Calculated properties

Task: estimate the optB86b-vdW result for TiTaSe [#129].
Answer: unit cell volume 109.7 Å³ and number of atoms in the cell 6

Task: estimate the MS2 result for Cd2SiO4 [Fddd].
Answer: cell volume V (Z = 8) 697.8 Å³

Q: What does SCAN give for orthorhombic strontium hafnate [#62]?
A: The unit cell volume (Z = 4) is 270.0 Å³.

Task: estimate the r²SCAN result for scheelite-type calcium molybdate.
Answer: unit cell volume 310.8 Å³ and number of formula units Z 4

Task: estimate the r2SCAN+rVV10 result for Rb2CrCl4 (rubidium tetrachlorochromate(II)) [#136].
Answer: volume of the conventional unit cell 448.8 Å³ and number of atoms in the cell 14

Q: What does GGA-PBEsol give for WPb2 [#180]?
A: The cell volume is 194.0 Å³ and the number of formula units Z is 3.

Task: estimate the r²SCAN result for Sc6Ni2Si [Immm].
Answer: conventional cell volume 695.5 Å³ and number of formula units Z 4

Q: What does r2SCAN+D3(BJ) give for SnPt2S2Te3Se [#8]?
A: The volume of the unit cell (Z = 2) is 442.2 Å³ and the volume per atom is 24.57 Å³.

Task: estimate the r2SCAN+U result for WPoO6 [#148].
Answer: volume of the conventional unit cell (hexagonal axes) 309.8 Å³ and number of atoms in the cell 24

Task: estimate the GGA-PBEsol result for PdNi5 [C2/m].
Answer: unit cell volume 134.1 Å³ and number of atoms in the cell 12

Task: estimate the HSE result for BaZnF4 (barium zinc fluoride) [#36].
Answer: unit cell volume (24 atoms) 365.5 Å³

Task: estimate the PET-OMat-S (machine-learned potential) result for Zn5Al3 [F222].
Answer: cell volume (32 atoms) 503.9 Å³ and volume per atom 15.75 Å³

Q: What does r²SCAN give for LuFeNi4 [P-6m2]?
A: The conventional cell volume is 79.86 Å³ and the number of formula units Z is 1.

Q: What does r²SCAN give for Sr3Zn4Si4 [Immm]?
A: The volume of the conventional unit cell is 472.1 Å³, the number of formula units Z is 2 and the volume per atom is 21.46 Å³.

Task: estimate the r²SCAN result for Mg2ScZrAu2In2 [P-4m2].
Answer: conventional cell volume 160.4 Å³ and number of atoms in the cell 8

Task: estimate the r2SCAN+SOC result for NbMoRuPt [Ama2].
Answer: conventional cell volume 248.9 Å³, number of atoms in the cell 16 and volume per atom 15.55 Å³